Crystal & Symmetry & System & Method & Remark & Result \\
\hline
Sr$_{2}$CaHf$_{3}$B$_{6}$O$_{18}$ & R3 & - & PBE0 & - & theoretical E$_{g}$ (direct) 7.82 eV; theoretical band gap with SOC 7.71 eV; density ρ 5.11 g/cc; formation energy ΔE$_{cp}$ relative to the most competing phases 6 meV per atom \\
half-Heusler MgPtSb & F-43m & - & DFT (r2SCAN) & - & density of states at the Fermi energy including spin-orbit interaction 0.37 per eV per atom \\
GaIr$_{4}$Mn$_{3}$ & Pmmm & - & DFT (r2SCAN) & - & elastic tensor component C$_{11}$ 335 GPa; elastic tensor component C$_{12}$ 188 GPa; elastic tensor component C$_{13}$ 188 GPa; elastic tensor component C$_{22}$ 394 GPa; elastic tensor component C$_{23}$ 117 GPa; elastic tensor component C$_{33}$ 391 GPa \\
SnF$_{3}$ & Fm$\bar{3}$m & - & hybrid DFT (HSE06) & - & theoretical E$_{g}$ (direct) 4.70 eV; theoretical band gap with SOC 4.12 eV; theoretical minimum direct band gap with spin-orbit coupling 4.68 eV \\
La$_{2}$Si$_{3}$O$_{9}$ & C2/m & - & DFT (r2SCAN) & - & electron effective mass for density of states calculations 8.3 m₀; N$_{c}$ at room temperature 6e+20 per cm³; CB1–CB2 separation 0.05 eV; m$_{h}$ 4.4 m₀; effective hole mass for density of states calculations 6.6 m₀; VB effective density of states at room temperature 4.3e+20 per cm³ \\
Sc4AuZn3 & P4/mmm & - & DFT (r2SCAN) & - & interband part of Im ε(ω) at a photon energy of 0.5 eV 84; interband part of Im ε(ω) at a photon energy of 0.75 eV 32; interband part of Im ε(ω) at a photon energy of 1 eV 15; interband part of Im ε(ω) at a photon energy of 1.25 eV 16; interband part of Im ε(ω) at a photon energy of 1.5 eV 18; interband part of Im ε(ω) at a photon energy of 2 eV 13 \\
chalcopyrite magnesium silicon arsenide & I$\bar{4}$2d & electrons & HSE06 + SOC & - & thermoelectric power (TEP) at 900 K with doping of 1e+18 per cubic centimetre -537 μV/K; thermoelectric power (TEP) at 900 K with doping of 1e+19 per cubic centimetre -344 μV/K; thermoelectric power (TEP) at 900 K with doping of 1e+20 per cubic centimetre -186 μV/K \\
SrO3 & Aea2 & at 10 GPa & HSE06+BSE & - & binding energy of the first direct exciton 2.202 eV \\
NiPd2Pt & C2/m & - & DFT (r2SCAN) & - & interband part of Im ε(ω) at a photon energy of 3 eV 12; interband part of Im ε(ω) at a photon energy of 5 eV 4.8 \\
LaAu9Ga3 & C2/m & - & DFT (r2SCAN) & - & electric field gradient V$_{zz}$ at La -1.62 ×10²¹ V/m²; EFG asymmetry parameter η at the La site 0.91; La quadrupolar coupling magnitude 8.09 MHz; highest La NQR frequency 1.58 MHz \\
Ga$_{16}$Ir$_{7}$Sc$_{6}$ & Fm$\bar{3}$m & (111)-oriented surface & DFT (r2SCAN) & - & specific surface energy 1.41 J m⁻² \\
AlInO$_{3}$ & P6$_{3}$/mmc & (10$\bar{1}$1)-oriented surface & r2SCAN+rVV10 & - & specific surface energy 1.70 J m⁻² \\
ordered CaHf$_{0.5}$Zr$_{0.5}$O$_{3}$ & C2/m & - & optB88-vdW & - & average volume per atom 12.7 Å³ per atom \\
InCu$_{2}$BS$_{4}$ & I$\bar{4}$ & - & DFT (r2SCAN) & - & highest infrared-active longitudinal optical mode frequency 606 cm-1 \\
Cu2Ga3Sn & Cmmm & - & DFT (r2SCAN) & doubtful & density ρ 7.553 g/cc \\
ordered Rb$_{0.5}$K$_{1.5}$AuAs & Pm & at 300 K & r2SCAN+rVV10 & - & frequency ω at which the normalized cumulative κ$_{L}$ of 100 nm grains reaches 50% 30 cm-1; frequency ω at which the normalized cumulative κ$_{L}$ of 100 nm grains reaches 90% 101 cm-1 \\
C$_{8}$H$_{12}$BGaIN$_{4}$S$_{2}$ & C2/m & - & r2SCAN+rVV10 shifted to the HSE06 gap & - & refractive index for 589 nm light polarised at an angle of 45° to the a-axis 1.84; index of refraction for b-polarized light (589 nm) 1.90; index of refraction at 589 nm for light polarized 13° from the c-axis 2.14 \\
MgS & F-43m & F on S's site & DD-RSH-CAM & - & ε(+/0) − E$_{v}$ 4.36 eV; E$_{c}$ − ε(+/0) 1.24 eV; ε(0/−) − E$_{v}$ 4.44 eV; E$_{c}$ − ε(0/−) 1.16 eV \\
OsAsP & Pmn2$_{1}$ & - & r2SCAN, harmonic & - & lowest Γ-point optical phonon frequency (r2SCAN, negative if imaginary) 147 cm-1; r2SCAN frequency of the highest-lying Γ phonon before the LO-TO correction 477 cm-1; DFT (r2SCAN) frequency of the lowest-lying period-doubling lattice mode (imaginary taken as negative) 87 cm-1; r2SCAN imaginary soft-mode frequency (most negative value, 0 if none) 0 cm-1; max. phonon freq. (r2SCAN) 489 cm-1; mode-averaged phonon frequency ω$_{avg}$ from the r2SCAN meta-GGA 252 cm-1 \\
ordered GeSSe$_{0.5}$Te$_{0.5}$ & Pm & +1.5% biaxial strain in the (100) plane & rev-vdW-DF2 & - & D(E) averaged from about 0.2 eV below to about 0.2 eV above E$_{F}$ 0.320 states/eV per atom; mean in-plane stress σ$_{∥}$ (positive = tensile) 1.853 GPa \\
Ag$_{4}$CaAs$_{2}$ & R$\bar{3}$m & - & DFT (r2SCAN) & - & electric field gradient V$_{zz}$ at Ca -0.03 ×10²¹ V/m²; electric field gradient V$_{zz}$ at As 3.42 ×10²¹ V/m²; EFG asymmetry parameter η at the As site 0.00; As quadrupolar coupling magnitude 25.7 MHz; highest As NQR frequency 12.8 MHz \\
Sm$_{3}$InS$_{6}$ & Pnnm & - & DFT (r2SCAN) & - & hole eff. mass (b direction) 0.99 m₀; m$_{h}$* (∥ c) 2.2 m₀; effective hole mass parallel to a 2.5 m₀ \\
In$_{2}$AcLaSe$_{4}$ & P2/m & - & r2SCAN+rVV10 & - & ΔH$_{f}$ -1.52 eV per atom \\
CuZr$_{4}$Hf & P4/mmm & - & DFT (PBEsol) & - & ΔH$_{f}$ -0.04 eV per atom \\
VTl$_{2}$LiCl$_{6}$ & C2/m & - & r2SCAN+U+rVV10 & - & distance to the convex hull 0.0 meV per atom; density ρ 4.71 g/cc; heat of formation with spin-orbit effects included -1.470 eV per atom \\
Al$_{4}$GaAu$_{3}$Y$_{2}$ & P$\bar{4}$m2 & - & DFT (r2SCAN) & - & average volume per atom 19.3 Å³ per atom \\
GaPt$_{8}$Pd$_{2}$ & C2/m & - & DFT (r2SCAN) & - & average partial charge on palladium by Bader partitioning 0.12 e; average partial charge on platinum by Bader partitioning -0.16 e; average partial charge on gallium by Bader partitioning 1.05 e \\
MnNbHf$_{2}$ & P4/mmm & - & r2SCAN + SOC & - & Mn orbital moment for magnetization along the a axis -0.052 μB \\
GaKBr$_{3}$ & C2/m & - & DFT (r2SCAN) & - & average high-frequency dielectric constant 2.904; long-wavelength index of refraction (isotropic average) 1.704 \\
Fe2S3 & R-3c & - & TPSS & doubtful: it includes the strain energy of another functional's geometry & ΔH$_{f}$ -0.39 eV per atom \\
usovite-type V$_{2}$CuCaBa$_{2}$F$_{14}$ & - & - & r2SCAN+U & - & K$_{0}$ 57 GPa \\
cubic indium oxide & - & defect pair of titanium incorporated on the indium sublattice and a vacancy on the indium sublattice (TiIn–VIn) & DFT (r2SCAN) & the host may rearrange around Ti_In–v_In(+1) & binding energy (positive if bound) for ($\mathrm{Ti_{In}}$–$\mathrm{V_{In}}$)$^{+}$ from $\mathrm{Ti_{In}}^{+}$ + $\mathrm{V_{In}}^{0}$ 0.57 eV \\